DFT results

| Formula | Space group | Method | Result |
|---|---|---|---|
| VIrO4 | Cmmm | DFT (r2SCAN) | unit cell volume 122.9 Å³; number of formula units Z 2; volume per atom 10.24 Å³ |
| TlInCl3 | P-3, trigonal | r²SCAN+rVV10 | unit cell volume (Z = 4) 594.6 Å³; volume per atom 29.73 Å³ |
| nickel sesquioxide (Ni2O3) | C2/m, monoclinic | r²SCAN+U | unit cell volume 202.4 Å³; number of atoms in the cell 20 |
| ZnN2F2 | C2/m, monoclinic | HSE06+D3(BJ) | cell volume V 142.0 Å³; number of atoms in the cell 10; volume per atom 14.20 Å³ |